DFT results

Ca₂Rh₃Pd (space group R3̄m) by HSE → elastic constant C33 195.5 GPa, elastic constant C44 55.73 GPa, Poisson's ratio (Hill average) 0.320, longitudinal speed of sound in a polycrystal 5.031 km/s, transverse speed of sound in a polycrystal 2.591 km/s, elastic Debye temperature 330.8 K
rock-salt EuSe (space group Fm-3m) by r2SCAN+D4 → elastic constant C33 126 GPa, elastic constant C44 24.4 GPa, elastic constant C66 24.4 GPa [measured: C44 22.8 GPa (cubic, 77 K)]
Cs₂AgCl₇ (space group I4/mmm) by DFT-LDA → elastic constant C33 67.56 GPa, elastic constant C44 7.05 GPa, Poisson's ratio (Hill average) 0.321
Li₂BaSnO₄ (space group I4̄2m) by GGA-PBEsol → elastic constant C33 98.59 GPa, elastic constant C44 25.24 GPa, Poisson's ratio (Hill average) 0.315, longitudinal speed of sound in a polycrystal 4.801 km/s, transverse speed of sound in a polycrystal 2.493 km/s, elastic Debye temperature 346.4 K
Sr2RuRhSi2 (space group P-4m2) by HSE (remark: doubtful: it relaxed to a cell whose proportions differ from the given one's by over 8%) → elastic constant C33 22.02 GPa, elastic constant C44 19.43 GPa, Poisson's ratio (Hill average) 0.161
tetragonal spinel Mn₃O₄ by GGA-PBE → elastic constant C33 125 GPa, elastic constant C44 41.8 GPa, elastic constant C66 26.1 GPa
W (space group Im-3m) by rev-vdW-DF2 → elastic constant C33 536 GPa, elastic constant C44 146 GPa, elastic constant C66 146 GPa [measured: C44 151 GPa (bcc, single crystal, 298 K)]
stibnite Sb2S3 (space group Pnma) by GGA-PBEsol → elastic constant C33 58.2 GPa, elastic constant C44 31.8 GPa, elastic constant C66 8.6 GPa